DFT results

Q: What does r2SCAN+rVV10 give for CoSn3Te (P21)?
A: The magnetic moment is 0.0 μ_B/atom.

Q: What does r2SCAN+U give for Ba₂InMoO₆ (I4/mmm)?
A: The Ba-site Vzz is -3.89 ×10²¹ V/m², the ηQ(Ba) is 0.00, the magnitude of the Ba quadrupole coupling constant is 22.2 MHz, the Ba NQR frequency ν_NQR (highest line) is 11.1 MHz, the In-site Vzz is 4.71 ×10²¹ V/m² and the ηQ(In) is 0.00.

Task: estimate the r2SCAN result for AgAu₅Si (P4/mmm).
Answer: density of states at the Fermi level with spin-orbit coupling 0.30 per eV per atom

Task: estimate the r2SCAN result for Li₂MgCdP₂ (P-4m2).
Answer: average electron effective mass 0.32 m_e

Task: estimate the HSE06 result for MnSeSN₃Cl₂ (P-1).
Answer: maximum spin magnetic moment on a single atom 2.805 μB

Task: estimate the PBEsol result for PtGeTe (Pmn2₁).
Answer: lowest optical-branch frequency at the BZ center (negative for an imaginary mode) 79.37 cm-1, total EPC strength λ 0.095 and electronic MFP λe (T = 300 K) 30.28 nm

Task: estimate the r2SCAN result for Ba3Ag2Au (Cmmm).
Answer: bare plasma frequency ωpl 4.40 eV, vF,rms 5.24 ×10⁵ m/s, ρ0λ product 14.1 ×10⁻¹⁶ Ω m², lowest plasma frequency ωp 4.38 eV, Drude plasma energy (maximum over directions) 4.43 eV and electrical resistivity times electron mean free path (ρ·λ) for transport along the best axis 13.9 ×10⁻¹⁶ Ω m²

Q: What does r2SCAN with hybrid band edges give for the a-Hf₀.₅La₀.₅O₁.₅N₀.₁₇–4H-SiC interface (remark: a learned potential made the glass)?
A: The valence-band offset (4H-SiC minus Hf₀.₅La₀.₅O₁.₅N₀.₁₇) is 1.357 eV.

Task: estimate the HSE06+SOC result for hole transport in Ru₂As₃P (Pm).
Answer: thermopower at 300 K for a doping level of 1e+18 cm⁻³ 408 μV/K, thermopower at 300 K for a doping level of 1e+19 cm⁻³ 223 μV/K, thermopower at 300 K for a doping level of 1e+20 cm⁻³ 90 μV/K and thermopower at 300 K for a doping level of 1e+21 cm⁻³ 59 μV/K

Task: estimate the r2SCAN+rVV10 result for the Fd-3m HfW₂(110)/Ia-3 yttrium oxide (110) interface (remark: this method failed a lab check: work of separation).
Answer: interface separation energy 2.41 J m-2

Task: estimate the r2SCAN+rVV10 with HSE06 band edges result for a vacancy on the S sublattice in MoSeS (P-3m1) (in the growth that favours it most).
Answer: energy of formation for net charge 0 with the electron chemical potential at the VBM 1.80 eV and energy of formation for net charge -1 with the electron chemical potential at the VBM 2.74 eV

Task: estimate the r2SCAN result for Sr₂AgO₂F (R-3m).
Answer: ΔE(VB1–VB2) 0.00 eV

Q: What does r2SCAN+rVV10 with HSE06 band edges give for F incorporated on the Se sublattice in Mg₂CdZnSe₄ (I-42m)?
A: The charge-state transition level (1+/1−) referenced to the VBM is 2.15 eV and the charge-state transition level (1+/1−) under the CBM is 0.56 eV.

Q: What does rVV10 give for La₂YCl₃ (C2/m)?
A: The volume per atom is 31 Å³ per atom.

Task: estimate the r2SCAN+rVV10 result for K2LiInAs2 (Cmce).
Answer: mean Bader atomic volume of potassium 23.0 Å³, mean Bader atomic volume of lithium 4.0 Å³, mean Bader atomic volume of indium 22.4 Å³ and mean Bader atomic volume of arsenic 42.7 Å³

Task: estimate the r2SCAN result for Hf₃TiIn (Cmcm).
Answer: bare plasma frequency ωpl 2.65 eV, vF,rms 2.55 ×10⁵ m/s, ρ0λ product 19.7 ×10⁻¹⁶ Ω m², lowest plasma frequency ωp 1.96 eV, Drude plasma energy (maximum over directions) 3.09 eV and electrical resistivity times electron mean free path (ρ·λ) for transport along the best axis 15.1 ×10⁻¹⁶ Ω m²

Task: estimate the HSE06+BSE result for GaBN₂ (P-4m2).
Answer: index of refraction at 589 nm (excitons included) 2.339

Task: estimate the LAK result for chalcopyrite AgGaS₂ (I-42d).
Answer: calculated bandgap energy 1.9 eV
Experiment gives it a band gap of 2.62 eV (298 K).

Task: estimate the r2SCAN result for ZrNiGa₂ (Cmcm).
Answer: volume per atom 15 Å³ per atom

Task: estimate the r2SCAN result for Li₄HoTm₃S₈ (R-3m).
Answer: Tm–S nearest-neighbor distance 2.69 angstrom, Li–S nearest-neighbor distance 2.70 angstrom and Ho–S nearest-neighbor distance 2.71 angstrom

Q: What does r2SCAN give for the (001) surface of LuSeI (Pmmn)?
A: The surface energy γ is 0.0 J m-2.

Task: estimate the r2SCAN result for VMoPt₂ (P4/mmm).
Answer: ηQ(V) 0.00 and ηQ(Mo) 0.00

Q: What does PBEsol give for In₅AsSb₄ (Cmmm)?
A: The volume per atom is 26 Å³ per atom.

Q: What does r2SCAN+D3(BJ)-ATM give for LaY4Ta2O12 (Cm)?
A: The volume per atom is 14 Å³ per atom.

Q: What does r2SCAN with HSE06 band edges give for F incorporated on the O sublattice in kieserite (MgSO₄·H₂O) (site 4e at 0 0.88 0.25, in the growth that favours it most)?
A: The energy of formation for net charge +1 with the electron chemical potential at the VBM is -1.96 eV and the energy of formation for net charge -1 with the electron chemical potential at the VBM is 5.80 eV.

Task: estimate the r2SCAN+SOC result for FePd₂ (Immm).
Answer: magnetic anisotropy constant K 1.05 MJ/m³, anisotropy energy E_ani 0.28 meV per magnetic atom, anisotropy field 2.5 T, magnetic hardness parameter κ 1.09, theoretical maximum energy product 221 kJ/m³ and spin magnetization 1.05 T

Q: What does r2SCAN give for K₂HgSiSe₄ (I-42m)?
A: The directional harmonic mean hole mass ⟨1/mh*⟩⁻¹ is 1.142 m_e, the modulus of rigidity (Hill average) is 12.36 GPa, the E_Hill is 31.79 GPa, the elastic constant C11 is 40.59 GPa and the elastic constant C12 is 14.51 GPa.

Q: What does r2SCAN with HSE06's shift give for glassy Hf₁₉.₄Al₁₀.₁Zr₅.₈La₃.₅O₄₂.₃N₁₉ (remark: a learned potential made the glass)?
A: The calculated optical band gap (Tauc) is 3.621 eV and the real part of the refractive index at 633 nm is 2.256.

Q: What does r2SCAN give for the (10-17) surface of Pb2SbCl (R-3m)?
A: The surface energy γ is 0.2 J m-2.

Task: estimate the r2SCAN result for TlAg₂PdF₈ (Cmmm).
Answer: energy above the hull (EAH) 38 meV atom⁻¹, crystal binding energy relative to isolated atoms 3.13 eV per atom, density 6.00 g/cm^3 and formation enthalpy with spin-orbit coupling -1.540 eV per atom

Task: estimate the r2SCAN result for β-VO(PO₄) (at 600 K).
Answer: v_median of heat carriers along the axis of smallest κ 2.0 km/s and κ-weighted median phonon lifetime for transport along the least conductive direction 2.4 ps

Q: What does r2SCAN+rVV10 with HSE06 band edges give for the Pm-3m HoHg(110)/R-3m RbLaS₂(10-14) interface (remark: this method failed a lab check: a barrier's change between two metals on one substrate; 4f levels left out)?
A: The n-type Schottky barrier is 0.34 eV and the p-type Schottky barrier is 3.08 eV.